First-principles data

hexagonal Pd3Cu (space group P6_3/mmc, No. 194) by HSE06 (remark: doubtful: it includes the strain energy of another functional's geometry) => formation enthalpy -0.10 eV per atom
monoclinic BaSb2Se4 (space group P2_1/c, No. 14) by r2SCAN+rVV10 => hole effective mass mh* at 12° from the (001) normal 0.69 m₀, effective hole mass along a direction 12° from the a axis 1.4 m₀, mh* along b 9.8 m₀
rhombohedral Sc2AsTe (space group R-3m, No. 166) by r2SCAN => bulk modulus B0 78 GPa
Ca2Ag3Al5 (space group P-4m2) by r2SCAN => perceptual lightness L* 83, a* coordinate in CIELAB color space 2, CIELAB b* -3, C*ab 3